Simulation summary

Calculations on CaRuGe₂ (space group P2₁/m, #11) with DFT-r2SCAN yield a conventional cell volume (Z = 2) of 158.2 Å³. Calculations on LaPt₂Al₂B (space group P4/mmm, #123) with MS-PBEl yield a unit cell volume of 104.8 Å³, a number of atoms in the cell of 6 and a volume per atom of 17.46 Å³. Calculations on GaAlNAs (space group P4̄m2, #115) with vdW-DF3-opt1 yield a unit cell volume of 128.8 Å³, a number of atoms in the cell of 8 and a volume per atom of 16.10 Å³. Calculations on Lu2SiCl2 (space group C2/m) with rev-vdW-DF2 yield a unit cell volume of 243.4 Å³ and a number of atoms in the cell of 10. Calculations on potassium hexafluoroarsenate (space group R3̄, #148) with DFT-r2SCAN yield a unit cell volume (hexagonal axes, 24 atoms) of 331.8 Å³. With DFT-PBEsol, we obtain for BaSrCuAs2 (space group Cmc21) a volume of the unit cell of 539.8 Å³, a number of atoms in the cell of 20 and a volume per atom of 26.99 Å³. Calculations on AlMo (space group R-3m) with PBEsol+SOC yield a unit cell volume (hexagonal axes, 6 atoms) of 91.53 Å³ and a volume per atom of 15.26 Å³. Calculations on BiZr4N2S (space group P-6m2) with DFT-r2SCAN yield a conventional cell volume of 132.4 Å³ and a number of formula units Z of 1. Calculations on NaPb₂Se₃ (space group Immm, #71) with r2SCAN+rVV10 yield a cell volume V of 320.8 Å³, a number of atoms in the cell of 12 and a volume per atom of 26.73 Å³. With SevenNet-l3i5 (machine-learned potential), we obtain for Pb3Hf2SnO9 (space group P4/mmm) a cell volume V (15 atoms) of 213.7 Å³ and a volume per atom of 14.24 Å³. Calculations on CuTlSi₂As₄ (space group I4̄, #82) with DFT-HSE06 yield a unit-cell volume (16 atoms) of 362.4 Å³. Calculations on Co₃PdSi₈ (space group Cmmm, #65) with SevenNet-l3i5 (machine-learned potential) yield a volume of the conventional unit cell of 324.4 Å³ and a number of atoms in the cell of 24. Calculations on Rh₃Pb₂Se₂ (space group R3̄m, #166) with MACE-MPA-0 (machine-learned potential) yield a conventional cell volume (hexagonal axes, 21 atoms) of 433.2 Å³. Calculations on strontium metatantalate (space group R32, #155) with DFT-r2SCAN yield a conventional cell volume (hexagonal axes, 27 atoms) of 369.4 Å³. Calculations on Sr2Ca4SeTe5 (space group C2/m) with DFT-r2SCAN yield a cell volume V (Z = 2) of 796.1 Å³ and a volume per atom of 33.17 Å³. Calculations on yttrium orthoaluminate (space group Pnma, #62) with DFT-PBE yield a volume of the conventional unit cell of 208.8 Å³ and a number of atoms in the cell of 20. With GFN1-xTB (tight binding), we obtain for PbBi₂Te₂Se₂ (space group P2/m, #10) a unit cell volume (14 atoms) of 390.8 Å³ and a volume per atom of 27.92 Å³. With DFT-r2SCAN, we obtain for WTiN (space group R3m, #160) a volume of the unit cell (hexagonal axes) of 108.6 Å³, a number of atoms in the cell of 9 and a volume per atom of 12.07 Å³. Calculations on NbMoPt₆ (space group P4/mmm, #123) with DFT-r2SCAN yield a volume of the unit cell (8 atoms) of 125.1 Å³ and a volume per atom of 15.63 Å³. Calculations on TaWS2Te2 (space group P-6m2) with r2SCAN+D3(BJ) yield a volume of the conventional unit cell of 133.0 Å³ and a number of formula units Z of 1. Calculations on MgAl₃B₈ (space group Pmmm, #47) with PET-MAD-S 1.6 (machine-learned potential) yield a unit cell volume of 102.7 Å³ and a number of formula units Z of 1. With r2SCAN+rVV10, we obtain for Os3Sb2S4 (space group P21/c) a unit cell volume of 322.2 Å³, a number of formula units Z of 2 and a volume per atom of 17.90 Å³. With DFT-r2SCAN, we obtain for Sr₂MoWO₈ (space group I4̄m2, #119) a unit cell volume of 406.2 Å³, a number of formula units Z of 2 and a volume per atom of 16.93 Å³. Calculations on KNaTiO₃ (space group C2/c, #15) with DFT-r2SCAN yield a volume of the unit cell of 341.8 Å³, a number of formula units Z of 4 and a volume per atom of 14.24 Å³.